First-principles data

DFT (PBEsol) gives tetragonal cesium metaniobate in P4mm a Voigt–Reuss–Hill shear modulus of 31.11 GPa, a VRH Young's modulus of 81.15 GPa, an elastic constant C<sub>11</sub> of 148.3 GPa, an elastic constant C<sub>12</sub> of 95.82 GPa and an elastic constant C<sub>13</sub> of 46.03 GPa.

PBEsol+SOC gives monoclinic neodymium dioxide in C2/m a maximum spin magnetic moment on a single atom of 2.785 μ_B and a largest single-atom μ<sub>orb</sub> (magnitude) of 2.199 μ_B.

DFT (r2SCAN) gives tetragonal Sc<sub>3</sub>TiAl<sub>4</sub> in P4/mmm an interband contribution to ε<sub>2</sub> at 3 eV of 14 and an interband contribution to ε<sub>2</sub> at 5 eV of 5.5.

DFT (r2SCAN) gives tetragonal Sc<sub>5</sub>AuZn<sub>4</sub> in P4/mmm a bulk modulus K of 88 GPa.

DFT (r2SCAN) predicts that rhombohedral Fe<sub>3</sub>Ga<sub>2</sub> in R-3m has a volume of 13.7 A^3/atom.

DFT (r2SCAN) predicts that BaCa2Al in P4mm has a bulk modulus K of 20 GPa.

HSE12s predicts that CdLa3O in Pm-3m has a lowest zone-center optical phonon frequency (negative if imaginary) of 77.09 cm-1.

DFT (r2SCAN) gives tetragonal SrAu<sub>4</sub>As<sub>2</sub> in P4<sub>2</sub>/mnm an As quadrupolar coupling constant C<sub>Q</sub> (absolute value) of 150 MHz and a highest ν<sub>NQR</sub>(As) of 75.0 MHz.

DFT (r2SCAN) gives Ag2Zn7 in Cmcm a L* (CIELAB colour) of 86, a color coordinate a* of 2, a b* (CIELAB color) of -4 and a CIELAB chroma C* of 4.

DFT (r2SCAN) gives D022 TaNi3 in I4/mmm (-1.2% biaxial strain in the (001) plane) a lowest zone-center optical phonon frequency (negative if imaginary) of 162.4 cm-1.

DFT (r2SCAN) predicts that the Ti 2p core level of Ti4ON3 in Pm-3m (reference: titanium, in space group 194) has a core-level binding energy referenced to the Fermi level of 454.67 eV, a XPS chemical shift of 0.87 eV, a ΔBE (initial-state contribution) of 1.09 eV and a relaxation contribution to the binding energy shift of -0.22 eV.

DFT (r2SCAN) predicts that hexagonal Hf<sub>2</sub>PtP<sub>2</sub> in P6<sub>3</sub>/mmc has an absorption cross section per particle volume (C<sub>abs</sub>/V) for a small sphere immersed in water, 400 to 700 nm of 13 μm²/μm³ and an absorption cross section per particle volume (C<sub>abs</sub>/V) for a small sphere immersed in water, 700 to 1350 nm of 4.6 μm²/μm³.